crystal & space group & method & remark & result \\
\hline
niobium tungsten oxide Nb3WO8 & Pm-3m, No. 221 & r2SCAN+SOC & - & cell volume (Z = 1) 121.7 Å³ \\
CoAgCuAl & Pmmm & r2SCAN & doubtful: a missing or small moment may come from starting with too little spin, or none & cell volume 51.92 Å³; number of formula units Z 1 \\
Cd2HgF6 & P-3m1 & WC & - & cell volume 120.4 Å³; number of formula units Z 1; volume per atom 13.38 Å³ \\
Ti3VFe5Al & R-3m & r2SCAN & - & cell volume (hexagonal axes) 729.6 Å³; number of atoms in the cell 60 \\
ordered Hf0.5Ti0.5VMo4 & Pmm2, No. 25 & PET-OMat-S (machine-learned potential) & - & cell volume 202.7 Å³; number of atoms in the cell 12 \\
WTa3 intermetallic & Immm, No. 71 & r2SCAN+SOC & - & cell volume 139.0 Å³; number of formula units Z 2; volume per atom 17.37 Å³ \\
lithium bismuth chromium oxide LiBiCr2O8 & C2, No. 5 & r2SCAN+rVV10 & - & cell volume 318.0 Å³; number of atoms in the cell 24; volume per atom 13.25 Å³ \\
Nb6C2N & P-3m1, No. 164 & r2SCAN & - & cell volume (27 atoms) 373.9 Å³ \\
Cs2LiAlP2 & P-4m2 & r2SCAN+rVV10 & - & cell volume 155.9 Å³; number of atoms in the cell 6 \\
rutile NiO2 & - & r2SCAN & - & cell volume 52.02 Å³; number of atoms in the cell 6; volume per atom 8.670 Å³ \\
ZnAg5 intermetallic & P4/mmm, No. 123 & mBEEF & - & cell volume (Z = 1) 101.4 Å³; volume per atom 16.90 Å³ \\
barium calcium tin arsenide BaCaSnAs2 & Cmc2_1, No. 36 & PET-MAD-S 1.6 (machine-learned potential) & - & cell volume (Z = 4) 610.7 Å³; volume per atom 30.53 Å³ \\
beryllium manganese sulfide Be3MnS4 & I-42m, No. 121 & r2SCAN & - & cell volume (Z = 2) 257.8 Å³ \\
rubidium copper plutonium chloride Rb7CuPu8Cl48 & P3, No. 143 & r2SCAN+U & - & cell volume (64 atoms) 2133 Å³; volume per atom 33.33 Å³ \\
gallium indium oxide GaInO3 & Cm, No. 8 & vdW-DF-cx & - & cell volume (Z = 4) 244.6 Å³ \\
magnesium zinc mercury selenide MgZn2HgSe4 & I-4, No. 82 & HSE06 & - & cell volume 405.7 Å³; number of formula units Z 2 \\